MoTc2Si (P4/mmm) by DFT (PBEsol) -> crystallographic density Dx 9.63 g/cm³, energy above the lowest-energy combination of other phases 123 meV/atom, total DOS at the Fermi energy 0.78 per eV per atom
Ba4SI3 (R-3m) by r2SCAN meta-GGA -> crystallographic density Dx 5.01 g/cm³, energy above the lowest-energy combination of other phases 22 meV/atom, crystal binding energy relative to isolated atoms 3.63 eV per atom, total DOS at the Fermi energy 0.56 per eV per atom
In4P3Bi (#38) by r2SCAN meta-GGA -> crystallographic density Dx 5.516 g/cm³, average nearest-neighbor distance ⟨dNN⟩ 2.606 Å, unit cell dimension a 4.306 Å, unit-cell edge length b 8.674 Å, cell parameter along the c axis 12.27 Å, avg. NN distance at the P site (4 neighbors) 2.604 Å
barium indium oxide (Ba5In2O2) (#12) by r2SCAN+rVV10 -> crystallographic density Dx 5.13 g/cm³
non-crystalline 64Ta2O5-36Al2O3 (mol%) by r2SCAN+rVV10 (remark: a learned potential made the glass) -> dens. 6.319 g/cm³, elastic modulus 92.492 GPa, average number of nearest neighbors per cation 5.104, avg. bond length 1.903 Å, formation energy -3.075 eV per atom
D024 Pd3Ti (#194) by r2SCAN meta-GGA -> crystallographic density Dx 10.32 g/cm³, energy above the lowest-energy combination of other phases -83 meV/atom, crystal binding energy relative to isolated atoms 4.90 eV per atom, total DOS at the Fermi energy 0.31 per eV per atom
La5Sb2Te (#123) by r2SCAN meta-GGA -> crystallographic density Dx 6.57 g/cm³, energy above the lowest-energy combination of other phases 25 meV/atom, crystal binding energy relative to isolated atoms 4.62 eV per atom, total DOS at the Fermi energy 0.72 per eV per atom
SiGeC2 (#40) by r2SCAN meta-GGA -> crystallographic density Dx 3.658 g/cm³, average nearest-neighbor distance ⟨dNN⟩ 1.727 Å, unit cell dimension a 2.657 Å, unit-cell edge length b 10.14 Å, cell parameter along the c axis 8.405 Å, average nearest-neighbor distance for silicon atoms 1.945 Å
cristobalite-type BAsO4 (I-4) by r2SCAN+rVV10 -> crystallographic density Dx 3.72 g/cm³, crystal binding energy relative to isolated atoms 5.28 eV per atom; vs observed: density = 3.64 g/cm³ (tetragonal, 298 K)
Cu6GaGe (Pmm2) by r2SCAN meta-GGA -> crystallographic density Dx 8.87 g/cm³, energy above the lowest-energy combination of other phases 12 meV/atom, crystal binding energy relative to isolated atoms 3.80 eV per atom, total DOS at the Fermi energy 0.29 per eV per atom
strontium rhodium germanide (Sr4RhGe) (#15) by r2SCAN meta-GGA -> crystallographic density Dx 4.28 g/cm³
intermetallic CaGa (#63) by optB86b-vdW -> crystallographic density Dx 3.62 g/cm³, energy above the lowest-energy combination of other phases -19 meV/atom, total DOS at the Fermi energy 0.47 per eV per atom
K4ReO4 (C2/m) by r2SCAN meta-GGA -> crystallographic density Dx 3.85 g/cm³, energy above the lowest-energy combination of other phases 32 meV/atom, crystal binding energy relative to isolated atoms 4.09 eV per atom
intermetallic MoCr7 (#166) by r2SCAN meta-GGA -> crystallographic density Dx 7.16 g/cm³, energy above the lowest-energy combination of other phases 57 meV/atom, crystal binding energy relative to isolated atoms 3.70 eV per atom, total DOS at the Fermi energy 0.15 per eV per atom
calcium gallium vanadium oxide (CaGa2VO6) (#15) by r2SCAN+U -> crystallographic density Dx 4.16 g/cm³
scandium cobalt silicide (ScCo6Si4) (#187) by r2SCAN meta-GGA -> crystallographic density Dx 6.58 g/cm³